We ran r2SCAN on orthorhombic ZnPd2Y (space group Pmmn, orthorhombic) and found that its plasma frequency is 5.16 eV, its rms Fermi velocity is 7.12 ×10⁵ m/s, its resistivity times mean free path is 13.6 ×10⁻¹⁶ Ω m², its lowest plasma frequency is 4.13 eV, its highest plasma frequency is 6.12 eV and its resistivity times mean free path along best axis is 10.4 ×10⁻¹⁶ Ω m².

When orthorhombic InRh5Y6 (space group Immm, orthorhombic) is calculated with r2SCAN, the resistivity times mean free path along worst axis is 14.5 ×10⁻¹⁶ Ω m².